First-principles data

r²SCAN gives Mg3AlN3 [P2/m] a total spin moment of 0.00 μB per formula unit.
r²SCAN gives BaLa8CoSi6O26 [P3] a total spin moment of 0.00 μB per formula unit.
HSE06 gives MoVSe2Te2 [P3m1] (remark: another spin order may be lower) a total spin moment of 1.00 μB per formula unit.
r²SCAN gives Ca2FeSbO6 [P21/m] a total spin moment of 0.00 μB per formula unit.
HSE06+D3 gives SbAsO3 [Pc] a total spin moment of 0.00 μB per formula unit.
r2SCAN+rVV10 gives K4Po3 [P63mc] a total spin moment of 0.00 μB per formula unit.
r²SCAN predicts that MoSi2-type HfPd2 has a total spin moment of 0.00 μB per formula unit.
PBEsol gives EuTl3 [Pm-3m] (remark: other calculations of this phase find no net moment) a total spin moment of 7.05 μB per formula unit.
HSEsol predicts that Y2GeCl2 [Pmmn] has a total spin moment of 0.00 μB per formula unit.
r2SCAN+rVV10 gives PbThF6 [P-62c] a total spin moment of 0.00 μB per formula unit.
r2SCAN+rVV10 gives Y2PtSe4 [P42/mnm] a total spin moment of 0.00 μB per formula unit.
LDA gives Mn2AsBr [P3m1] (remark: doubtful: it relaxed to a cell whose proportions differ from the given one's by over 8%) a total spin moment of 0.40 μB per formula unit.